Calculated properties

SrPb3Se4 (space group Cmmm, No. 65) / PET-OMat-S (machine-learned potential) / unit-cell volume (Z = 2): 486.7 Å³
Zr2Be (space group I4/mcm, No. 140) / DFT (r2SCAN) / unit cell volume: 216.1 Å³ / number of atoms in the cell: 12 / volume per atom: 18.01 Å³
FeF4 (space group R-3, No. 148) / r2SCAN+U+rVV10 / volume of the unit cell (hexagonal axes, 45 atoms): 574.2 Å³
Ga4TeSe2S (space group P3m1, No. 156) / SevenNet-l3i5+D3(BJ) (machine-learned potential) / volume of the conventional unit cell (8 atoms): 204.2 Å³
MgHfAl (space group P3, No. 143) / DFT (r2SCAN) / volume of the conventional unit cell (Z = 26): 1539 Å³
LiY7Ni7TiF40 (space group P1, No. 1) / r2SCAN+U / volume of the conventional unit cell: 778.4 Å³ / number of formula units Z: 1
HfCo2 (space group Fd-3m, No. 227) / CHGNet 0.3.0 (machine-learned potential) / unit cell volume: 323.8 Å³ / number of atoms in the cell: 24
Sc2Ti2CdSb (space group I4mm, No. 107) / SevenNet-l3i5 (machine-learned potential) / unit cell volume: 254.2 Å³ / number of atoms in the cell: 12
Ni3InSnSe2 (space group R-3m, No. 166) / PET-OMat-S (machine-learned potential) / unit-cell volume (hexagonal axes): 367.3 Å³ / number of atoms in the cell: 21 / volume per atom: 17.49 Å³
Cd2SnSeTe2 (space group Immm, No. 71) / PET-OMat-S (machine-learned potential) / volume of the conventional unit cell: 339.5 Å³ / number of formula units Z: 2
B2NAs (space group Cmm2) / r2SCAN+D3(BJ) / unit cell volume (8 atoms): 112.1 Å³
L12 ZrPt3 (space group Pm-3m, No. 221) / DFT (r2SCAN) / unit cell volume (Z = 1): 65.04 Å³
Sn2CdS2Se (space group P3m1, No. 156) / N12 / unit cell volume (Z = 1): 144.0 Å³ / volume per atom: 24.01 Å³
H4MnO2Cl2 (space group C2/m, No. 12) / SevenNet-l3i5 (machine-learned potential) (remark: not the ground state) / unit-cell volume (Z = 2): 254.0 Å³
CaSb2O6 (space group C2/m, No. 12) / DFT-PBEsol / unit cell volume (Z = 2): 252.9 Å³
Sr2TiHfO6 (space group P4/mmm) / DFT-PBE / volume of the unit cell: 132.3 Å³ / number of formula units Z: 1
AuCu5 (space group P-62m, No. 189) / PET-MAD-S 1.6 (machine-learned potential) / unit cell volume: 75.63 Å³ / number of formula units Z: 1
La4AsSe3 (space group I4/mmm, No. 139) / r2SCAN+rVV10 / volume of the conventional unit cell: 454.4 Å³ / number of formula units Z: 2
AuCuCoSn (space group P3m1, No. 156) / DFT (r2SCAN) / unit cell volume (4 atoms): 67.77 Å³
Ca2PtAu (space group P2_1/m, No. 11) / DFT-PBEsol / unit-cell volume: 185.9 Å³ / number of atoms in the cell: 8
Pt2CuGa (space group Fmmm, No. 69) / hybrid DFT (HSE06) / cell volume V (16 atoms): 223.4 Å³
Sc4Bi2AsTe (space group Cmmm, No. 65) / hybrid DFT (HSE06) / conventional cell volume: 397.3 Å³ / number of atoms in the cell: 16
Hf2Fe2IrRhAlIn (space group I212121) / PET-OMat-S (machine-learned potential) / unit-cell volume: 492.3 Å³ / number of atoms in the cell: 32 / volume per atom: 15.38 Å³
Ca4BiAsN (space group I4mm, No. 107) / r2SCAN+rVV10 / cell volume (Z = 2): 347.2 Å³ / volume per atom: 24.80 Å³
SOD-MgO / RPBE / unit cell volume (Z = 6): 188.1 Å³
BiSbSe3 (space group Cm, No. 8) / CHGNet 0.3.0+D3(BJ) (machine-learned potential) / unit-cell volume: 518.6 Å³ / number of atoms in the cell: 20
Ti4PdPt3Sn4 (space group P-43m, No. 215) / DFT-PBEsol / unit cell volume: 232.5 Å³ / number of formula units Z: 1
Ag3Cr3SeS2Te3 (space group Cm, No. 8) / PET-OMat-S (machine-learned potential) / unit cell volume: 540.9 Å³ / number of formula units Z: 2 / volume per atom: 22.54 Å³
Mo4Rh8CoNi3 (space group Cm, No. 8) / DFT-PBEsol / volume of the unit cell (Z = 2): 418.7 Å³ / volume per atom: 13.09 Å³
Cd2STe (space group I-42d, No. 122) / CHGNet 0.3.0 (machine-learned potential) / cell volume V: 496.6 Å³ / number of formula units Z: 4
MgZnAl (space group F-43m, No. 216) / DFT (r2SCAN) / conventional cell volume: 230.1 Å³ / number of atoms in the cell: 12
ScRe4Si2 (space group Cmmm, No. 65) / DFT (r2SCAN) / unit-cell volume: 223.4 Å³ / number of formula units Z: 2